{"formula": "RbK₂PaF₈", "sg": "#119", "xc": "r2SCAN", "conventional cell volume [Å³]": 431.0, "number of atoms in the cell": 24, "volume per atom [Å³]": 17.96}
{"formula": "VWN₂", "sg": "#164", "xc": "PBEsol", "conventional cell volume (4 atoms) [Å³]": 36.96}
{"formula": "InSb₂S₄Cl", "sg": "#12", "xc": "SevenNet-0+D3(BJ) (machine-learned potential)", "conventional cell volume (Z = 4) [Å³]": 749.1}
{"formula": "Gd₉ZnGa₂", "sg": "#65", "xc": "r2SCAN", "conventional cell volume (Z = 2) [Å³]": 691.3, "volume per atom [Å³]": 28.80}
{"formula": "Hg2SSe", "sg": "Pmc21", "xc": "Stillinger-Weber (force field)", "conventional cell volume [Å³]": 212.7, "number of formula units Z": 2}
{"formula": "In₄Sb₃P", "sg": "#8", "xc": "SevenNet-l3i5 (machine-learned potential)", "conventional cell volume [Å³]": 542.7, "number of atoms in the cell": 16}
{"formula": "TiVO₄", "sg": "#31", "xc": "MACE-MPA-0 (machine-learned potential)", "conventional cell volume (12 atoms) [Å³]": 126.6}
{"formula": "CuIn₆Sb₂", "sg": "#190", "xc": "r2SCAN", "conventional cell volume [Å³]": 468.3, "number of atoms in the cell": 18}
{"formula": "AlGa₂NO₇", "sg": "#8", "xc": "r2SCAN", "conventional cell volume (22 atoms) [Å³]": 242.3}
{"formula": "MgZnAl", "sg": "#74", "xc": "PBEsol", "conventional cell volume (Z = 4) [Å³]": 207.3, "volume per atom [Å³]": 17.28}
{"formula": "HgCd5S3Se3", "sg": "P3m1", "xc": "WC", "conventional cell volume (Z = 1) [Å³]": 321.1}
{"formula": "Ni₄TaW₃O₁₆", "sg": "#3", "xc": "r2SCAN", "conventional cell volume (24 atoms) [Å³]": 252.5}